Calculated properties

Compound	Symmetry	Case	Functional	Remark	Result
CuPtCl4	C2/c	-	HSE06	-	max. abs. magnetic moment per Cu atom (within atomic spheres) 0.68 μB
NiGaSn	F-43m	-	PBEsol + spin-orbit coupling	-	plasma energy ħω_p 7.1 eV; root-mean-square Fermi velocity 1.00 ×10⁶ m/s; electron–phonon coupling-weighted log-average phonon energy ħω_log 14 meV; Allen–Dynes root-mean-square phonon frequency ω_2 17 meV; electron-phonon coupling constant λ times mean square phonon energy 97 meV²; λ-weighted median phonon energy 16 meV
Sn₂PdNi	Pmc2₁, no. 26	-	r2SCAN	-	ΔH_f -0.31 eV/atom
sperrylite (PtAs₂)	-	point defect Sn(As), in the growth that favours it most	r²SCAN with HSE06 band edges	-	defect formation energy at mid-gap 0.72 eV
CaAl2SiO6	Cc	-	r2SCAN	signs depend on the cell's orientation	piezoelectric charge constant (d31) -0.5 pC/N; piezoelectric charge constant (d32) 0.2 pC/N; piezoelectric charge constant (d33) 1.2 pC/N; piezoelectric charge constant (d35) 1.0 pC/N
Cd₃MgS₃Se	Pm, no. 6	-	LDA	-	cell volume per atom 24.4 A^3/atom
CaAsS3	R-3	-	HSE06+BSE	-	binding energy of the lowest zero-momentum exciton 0.653 eV; spectral position of the lowest-energy bright exciton 2.722 eV
Nb₂TiZrN₄	P3m1, no. 156	-	r2SCAN	-	unit-cell edge length a 3.015 angstrom; c-axis length 10.88 angstrom
geversite (PtSb₂)	-	-	r2SCAN	-	Pt 5d partial density of states at the Fermi level per eV per Pt atom 0.029; Sb 5s partial density of states at the Fermi level per eV per Sb atom 0.007; Sb 5p partial density of states at the Fermi level per eV per Sb atom 0.041
C2/c LuNbO4(010) on R-3m Bi2GeTe4(0001)	-	-	r²SCAN+rVV10 with HSE06 band edges	-	VBM of LuNbO₄ relative to Bi₂GeTe₄ -3.29 eV; CBM of LuNbO₄ relative to Bi₂GeTe₄ 1.57 eV
In₂BaO₄	P2₁/c, no. 14	point defect N(O), site 4e at 0.46 0.6 0.19	HSE06	-	zero-phonon transition energy for hole capture by the q = -1 defect 1.62 eV; Franck–Condon shift for hole capture at charge -1 1.07 eV; ⟨ħω⟩ (h⁺ capture, initial q = -1) 41 meV; lower bound on the Huang–Rhys factor S for hole capture in charge state -1 26.1; classical barrier ΔE_b for non-radiative hole capture in the -1 charge state 0.07 eV
I4/mcm Zr2Ni(110) on Fm-3m LaMg3(111)	-	-	r²SCAN+rVV10	-	work of separation (WoS) 3.10 J m⁻²; shortest distance across the interface 2.60 angstrom; work function of Zr₂Ni minus that of LaMg₃ -0.12 eV